Simulation summary

formula & symmetry & functional & result \\
\hline
BaP3 & P21/c & r²SCAN+rVV10 & field gradient Vzz (Ba) -5.44 ×10²¹ V/m²; field gradient's asymmetry (Ba) 0.35; quadrupole coupling size (Ba) 31.0 MHz; highest NQR line (Ba) 15.8 MHz \\
tetragonal Sc4PS3 & I4/mmm, tetragonal & DFT (r2SCAN) & field gradient Vzz (P) -1.32 ×10²¹ V/m²; field gradient's asymmetry (P) 0.00 \\
orthorhombic BaIn6 & Cmcm, orthorhombic & DFT (r2SCAN) & field gradient Vzz (Ba) -2.86 ×10²¹ V/m²; field gradient's asymmetry (Ba) 0.51; quadrupole coupling size (Ba) 16.3 MHz; highest NQR line (Ba) 8.53 MHz \\
Ca2Mn2N3 & C2/m & DFT (r2SCAN) & field gradient Vzz (Ca) -4.37 ×10²¹ V/m²; field gradient's asymmetry (Ca) 0.51; quadrupole coupling size (Ca) 4.31 MHz; highest NQR line (Ca) 0.900 MHz; field gradient Vzz (Mn) -4.96 ×10²¹ V/m²; field gradient's asymmetry (Mn) 0.01 \\
orthorhombic Hf2Rh3Pd3 & Pmmm, orthorhombic & DFT (r2SCAN) & field gradient Vzz (Hf) 1.73 ×10²¹ V/m²; field gradient's asymmetry (Hf) 0.82; quadrupole coupling size (Hf) 141 MHz; highest NQR line (Hf) 28.0 MHz \\
tetragonal BaPd4In4 & I4/m, tetragonal & DFT (r2SCAN) & field gradient Vzz (Ba) 11.0 ×10²¹ V/m²; field gradient's asymmetry (Ba) 0.00; quadrupole coupling size (Ba) 62.5 MHz; highest NQR line (Ba) 31.3 MHz; field gradient Vzz (Pd) 8.14 ×10²¹ V/m²; field gradient's asymmetry (Pd) 0.01 \\
hexagonal ThCu2 & P6/mmm, hexagonal & DFT (r2SCAN) & field gradient Vzz (Th) 32.7 ×10²¹ V/m²; field gradient's asymmetry (Th) 0.00; quadrupole coupling size (Th) 2456 MHz; highest NQR line (Th) 737 MHz; field gradient Vzz (Cu) 8.57 ×10²¹ V/m²; field gradient's asymmetry (Cu) 0.00 \\
monoclinic Rb2K2RuO4 & C2/m, monoclinic & DFT (r2SCAN) & field gradient Vzz (Rb) -7.85 ×10²¹ V/m²; field gradient's asymmetry (Rb) 0.75; quadrupole coupling size (Rb) 25.3 MHz; highest NQR line (Rb) 13.8 MHz; field gradient Vzz (K) 3.49 ×10²¹ V/m²; field gradient's asymmetry (K) 0.11 \\
rhombohedral Na2UI6 & R-3, rhombohedral & r²SCAN+rVV10 & field gradient Vzz (Na) 0.041 ×10²¹ V/m²; field gradient's asymmetry (Na) 0.03; quadrupole coupling size (Na) 0.104 MHz; highest NQR line (Na) 0.052 MHz; field gradient Vzz (I) 10.5 ×10²¹ V/m²; field gradient's asymmetry (I) 0.09 \\
SrCa2GaO & P4/mmm & DFT (r2SCAN) & field gradient Vzz (O) -0.24 ×10²¹ V/m²; field gradient's asymmetry (O) 0.00; quadrupole coupling size (O) 0.148 MHz; highest NQR line (O) 0.044 MHz \\
ZnInGaSeS3 & P1 & DFT (r2SCAN) & field gradient Vzz (Zn) 0.79 ×10²¹ V/m²; field gradient's asymmetry (Zn) 0.23; quadrupole coupling size (Zn) 2.33 MHz; highest NQR line (Zn) 0.690 MHz; field gradient Vzz (In) -1.58 ×10²¹ V/m²; field gradient's asymmetry (In) 0.86 \\
Y2Au2GeSi & P-6m2 & DFT (r2SCAN) & field gradient Vzz (Y) 0.00 ×10²¹ V/m²; field gradient's asymmetry (Ge) 0.00; field gradient Vzz (Si) -1.12 ×10²¹ V/m² \\
orthorhombic Mg3NiRh2 & Cmmm, orthorhombic & DFT (r2SCAN) & field gradient Vzz (Ni) 1.68 ×10²¹ V/m²; field gradient's asymmetry (Ni) 0.25; quadrupole coupling size (Ni) 6.57 MHz; highest NQR line (Ni) 3.32 MHz; field gradient Vzz (Rh) -1.14 ×10²¹ V/m²; field gradient's asymmetry (Rh) 0.21 \\
tetragonal Y2Rh5InGa2 & P4/mbm, tetragonal & DFT (r2SCAN) & field gradient Vzz (Y) -5.02 ×10²¹ V/m²; field gradient's asymmetry (Y) 0.50; field gradient Vzz (In) 2.06 ×10²¹ V/m²; field gradient's asymmetry (In) 0.00; quadrupole coupling size (In) 38.5 MHz; highest NQR line (In) 6.41 MHz \\
cubic ScNi4Cd & F-43m, cubic & DFT (r2SCAN) & field gradient Vzz (Sc) 0.00 ×10²¹ V/m²; field gradient Vzz (Ni) -2.00 ×10²¹ V/m²; field gradient's asymmetry (Ni) 0.00; quadrupole coupling size (Ni) 7.83 MHz; highest NQR line (Ni) 3.91 MHz; field gradient Vzz (Cd) 0.00 ×10²¹ V/m² \\
orthorhombic CsRb2InP2 & Ibam, orthorhombic & r²SCAN+rVV10 & field gradient Vzz (P) -6.51 ×10²¹ V/m²; field gradient's asymmetry (P) 0.27 \\
TiMnIrAl & I-4m2 & DFT (r2SCAN) & field gradient Vzz (Ti) 0.40 ×10²¹ V/m²; field gradient's asymmetry (Ti) 0.96; quadrupole coupling size (Ti) 2.39 MHz; highest NQR line (Ti) 0.462 MHz; field gradient's asymmetry (Mn) 0.00 \\
monoclinic OsPS & P21/c, monoclinic & DFT (r2SCAN) & field gradient Vzz (P) 11.5 ×10²¹ V/m²; field gradient's asymmetry (P) 0.10; field gradient Vzz (S) -4.82 ×10²¹ V/m²; field gradient's asymmetry (S) 0.55; quadrupole coupling size (S) 8.08 MHz; highest NQR line (S) 4.24 MHz \\
monoclinic strontium metagermanate (SrGeO3) & P21/c, monoclinic & DFT (r2SCAN) & field gradient Vzz (Sr) -6.99 ×10²¹ V/m²; field gradient's asymmetry (Sr) 0.80; quadrupole coupling size (Sr) 51.5 MHz; highest NQR line (Sr) 8.13 MHz; field gradient Vzz (Ge) -8.39 ×10²¹ V/m²; field gradient's asymmetry (Ge) 0.57 \\
trigonal Ca3Rh2H12 & P-3m1, trigonal & DFT (r2SCAN) & field gradient Vzz (Rh) 0.61 ×10²¹ V/m²; field gradient's asymmetry (Rh) 0.00 \\
triclinic RbBiCuBr6 & P1, triclinic & r²SCAN+U+rVV10 & field gradient Vzz (Rb) -1.16 ×10²¹ V/m²; field gradient's asymmetry (Rb) 0.70; quadrupole coupling size (Rb) 3.73 MHz; highest NQR line (Rb) 2.01 MHz; field gradient Vzz (Bi) -16.2 ×10²¹ V/m²; field gradient's asymmetry (Bi) 0.98 \\
cubic LiEu2(CN2)Br3 & Fd-3m, cubic & DFT (r2SCAN) & field gradient Vzz (Li) 0.00 ×10²¹ V/m²; field gradient Vzz (Eu) -12.2 ×10²¹ V/m²; field gradient's asymmetry (Eu) 0.00; quadrupole coupling size (Eu) 266 MHz; highest NQR line (Eu) 79.8 MHz; field gradient Vzz (C) -4.16 ×10²¹ V/m² \\
SrPtGa2Ge & Imm2 & DFT (r2SCAN) & field gradient Vzz (Sr) -0.55 ×10²¹ V/m²; field gradient's asymmetry (Sr) 0.26; quadrupole coupling size (Sr) 4.07 MHz; highest NQR line (Sr) 0.675 MHz; field gradient Vzz (Ge) -2.81 ×10²¹ V/m²; field gradient's asymmetry (Ge) 0.97 \\
triclinic C16H14N4O2S & P-1, triclinic & r²SCAN+rVV10 & field gradient Vzz (S) 4.13 ×10²¹ V/m²; field gradient's asymmetry (S) 0.12; quadrupole coupling size (S) 6.92 MHz; highest NQR line (S) 3.47 MHz \\
Ac6UO12 & R-3 & DFT (r2SCAN) & field gradient Vzz (Ac) -37.4 ×10²¹ V/m²; field gradient's asymmetry (Ac) 0.69; field gradient Vzz (U) 54.5 ×10²¹ V/m²; field gradient's asymmetry (U) 0.00 \\
Y12Co6In & Im-3 & DFT (r2SCAN) & field gradient Vzz (In) 0.00 ×10²¹ V/m² \\
Tl2Cu(SeO3)2 & C2/m & r²SCAN+U+rVV10 & field gradient Vzz (Tl) -17.7 ×10²¹ V/m²; field gradient's asymmetry (Tl) 0.16; field gradient Vzz (Cu) -6.37 ×10²¹ V/m²; field gradient's asymmetry (Cu) 0.02; quadrupole coupling size (Cu) 33.9 MHz; highest NQR line (Cu) 16.9 MHz \\
hexagonal Sc6GaSb2 & P-62m, hexagonal & DFT (r2SCAN) & field gradient Vzz (Ga) -7.36 ×10²¹ V/m²; field gradient's asymmetry (Ga) 0.00; quadrupole coupling size (Ga) 30.4 MHz; highest NQR line (Ga) 15.2 MHz; field gradient Vzz (Sb) 1.40 ×10²¹ V/m²; field gradient's asymmetry (Sb) 0.00 \\
tetragonal Sr5InGa2 & I4/mcm, tetragonal & DFT (r2SCAN) & field gradient Vzz (Ga) -7.73 ×10²¹ V/m²; field gradient's asymmetry (Ga) 0.02; quadrupole coupling size (Ga) 32.0 MHz; highest NQR line (Ga) 16.0 MHz \\
orthorhombic Eu3TiO6 & Cmc21, orthorhombic & DFT (r2SCAN) & field gradient Vzz (Ti) -5.35 ×10²¹ V/m²; field gradient's asymmetry (Ti) 0.25; quadrupole coupling size (Ti) 32.0 MHz; highest NQR line (Ti) 6.80 MHz \\
triclinic C8H10N4NiO6S2 & P-1, triclinic & r²SCAN+rVV10 & field gradient Vzz (Ni) -5.11 ×10²¹ V/m²; field gradient's asymmetry (Ni) 0.47; quadrupole coupling size (Ni) 20.0 MHz; highest NQR line (Ni) 10.4 MHz; field gradient Vzz (S) 20.6 ×10²¹ V/m²; field gradient's asymmetry (S) 0.39 \\
Pt5Al2Ge & Pbam & DFT (r2SCAN) & field gradient Vzz (Al) 1.97 ×10²¹ V/m²; field gradient's asymmetry (Al) 0.29; quadrupole coupling size (Al) 6.98 MHz; highest NQR line (Al) 2.06 MHz; field gradient Vzz (Ge) 9.05 ×10²¹ V/m²; field gradient's asymmetry (Ge) 0.70 \\